{"compound": "tetragonal CaNi₄Sb₂", "space_group": "P4₂/mnm", "system": "(100) face, d_slab = 11.3 Å", "method": "GGA-PBEsol", "E_surf [J m⁻²]": 0.99}
{"compound": "tetragonal Cr₃Al₄", "space_group": "I4/mmm", "system": "(100) face, d_slab = 6.0 Å", "method": "MVS", "remark": "doubtful: the cells may be in different spin or electronic states, so their differences needn't come from the stated change", "work function [eV]": 4.08}
{"compound": "rhombohedral K₂BaSnI₆", "space_group": "R3", "method": "GGA-PBEsol", "stiffness matrix element C33 [GPa]": 14.81, "stiffness matrix element C44 [GPa]": 5.14, "Poisson's ratio (Hill)": 0.381, "polycrystalline longitudinal elastic wave velocity vl [km s⁻¹]": 2.228, "aggregate shear-wave velocity VS [km s⁻¹]": 0.977, "θD from elastic constants [K]": 90.96}
{"compound": "monoclinic Ge(SO₄)₂", "space_group": "C2/m", "method": "r2SCAN+rVV10", "effective mass of electrons at an angle of 18° to the crystallographic c axis [m_0]": 0.53, "electron effective mass at 18° from the normal to the bc plane [m_0]": 1.1, "electron effective mass along [010] [m_0]": 1.6}
{"compound": "orthorhombic TiS₅", "space_group": "Cmcm", "method": "r2SCAN+rVV10", "barrier height for layer gliding [meV Å⁻²]": 3.72, "interlayer sliding barrier (at the harder gap if there are two) [meV Å⁻²]": 3.72}
{"compound": "YRu3AlSn", "space_group": "P63/mmc", "method": "MACE-MPA-0 (machine-learned potential)", "mean atomic volume [Å³/atom]": 18.2}
{"compound": "CaMn2N2", "space_group": "P-3m1", "method": "r²SCAN", "mass per unit volume [g/cm^3]": 4.68, "cohesive energy [eV per atom]": 4.36}
{"compound": "rhombohedral CdPdF₆", "space_group": "R3̄", "method": "r²SCAN", "Cd phonon band center [cm-1]": 127, "Pd phonon band center [cm-1]": 279, "F phonon band center [cm-1]": 315}
{"compound": "triclinic CoAl₂", "space_group": "P1̄", "system": "spin-unpolarized", "method": "r²SCAN", "E_form [eV per atom]": -0.34}
{"compound": "rhombohedral Sr₃Pd₈In", "space_group": "R3m", "method": "r²SCAN", "unscreened Drude plasma frequency ħω_p [eV]": 2.78, "minimum Drude plasma frequency over polarization directions [eV]": 2.49, "lowest plasmon energy ħω_pl [eV]": 8.71, "negative of the ratio of the real to the imaginary part of the permittivity at 633 nm": 0.36, "opaque-surface solar absorptance α_sol [%]": 40, "T_lum (film thickness 10 nm) [%]": 28}
{"compound": "amorphous Al62La31Sc7 oxide", "method": "r2SCAN+rVV10", "remark": "a learned potential made the glass", "harmonic cV at 500 K [J/g·K]": 0.623, "harmonic cV at 600 K [J/g·K]": 0.649}
{"compound": "Hf4InGa", "space_group": "C2/m", "method": "GGA-PBEsol", "lowest Γ-point phonon frequency excluding acoustic modes (imaginary reported as negative) [cm-1]": 50.87}
{"compound": "amorphous Si3N4", "system": "interstitial H, mean over sites, Fermi level at the valence band's top, against H2 molecules", "method": "HSE06", "remark": "this method failed its lab check in oxides; a learned potential made the glass; the carrier often lies away from the defect", "defect formation energy E_f in the 0 charge state [eV]": 0.75}
{"compound": "Ba2ZnBiSb", "space_group": "Cmc21", "method": "HSE06+SOC", "intrinsic Seebeck coefficient at 300 K [μV/K]": -144, "intrinsic Seebeck coefficient at 600 K [μV/K]": -74, "intrinsic Seebeck coefficient at 900 K [μV/K]": -41}
{"compound": "orthorhombic YPbSnGe", "space_group": "Cmcm", "system": "(010) face", "method": "LDA", "E_surf [J m⁻²]": 0.47}
{"compound": "tetragonal Tl₄CdI₆", "space_group": "P4/mnc", "method": "r2SCAN+rVV10", "in-plane (ab) hole effective mass [m_0]": 0.76, "mh* along c [m_0]": 0.47}
{"compound": "orthorhombic BaLaAuTeSe₂", "space_group": "Cmcm", "system": "F_Se", "method": "DD-RSH-CAM", "(1+/1−) CTL above the VBM [eV]": 1.45, "(1+/1−) CTL below the CBM [eV]": 0.48}
{"compound": "AgGaGeSe4", "space_group": "I-4", "method": "r2SCAN+rVV10", "bulk elastic modulus [GPa]": 39}
{"compound": "monoclinic La₂(SeO₃)₂(SeO₄)", "space_group": "C2/c", "method": "r²SCAN", "E_form [eV per atom]": -1.93}
{"compound": "a-Ge₂₄Sn₁₁Se₃₈Te₂₇", "method": "r2SCAN+rVV10", "remark": "a learned potential made the glass", "mean Born effective charge (BEC) on germanium atoms [e]": 2.34, "mean Born effective charge (BEC) on selenium atoms [e]": -1.88, "mean Born effective charge (BEC) on tin atoms [e]": 3.02, "mean Born effective charge (BEC) on tellurium atoms [e]": -0.64}
{"compound": "rhombohedral Cs₂Mg₃ScF₁₂", "space_group": "R3̄m", "method": "r²SCAN", "⟨V_Bader⟩(Cs) [Å^3]": 38.5, "⟨V_Bader⟩(Mg) [Å^3]": 4.4, "⟨V_Bader⟩(Sc) [Å^3]": 8.0, "⟨V_Bader⟩(F) [Å^3]": 15.6}
{"compound": "SrZn2GaSi", "space_group": "Imm2", "method": "r²SCAN", "shear modulus of elasticity [GPa]": 46.9, "Young's modulus [GPa]": 113, "Poisson ratio (ν)": 0.21, "mass per unit volume [g/cm^3]": 5.39, "modulus of hydrostatic compression [GPa]": 63.7, "universal anisotropy index A^U": 0.15}
{"compound": "SrCaLa2", "space_group": "P4mm", "method": "r²SCAN", "resistivity × MFP, worst axis [×10⁻¹⁶ Ω m²]": 42.7}
{"compound": "rhombohedral Li₄Ce₃YSe₈", "space_group": "R3̄m", "method": "r2SCAN shifted to the HSE06 gap", "long-wavelength refractive index": 2.29, "ε_inf": 5.25, "real part of the complex refractive index at 589 nm": 2.40, "optical birefringence (λ → ∞)": 0.094, "Δn(589 nm)": 0.121, "direct absorption onset at α = 1 μm⁻¹ [eV]": 2.52}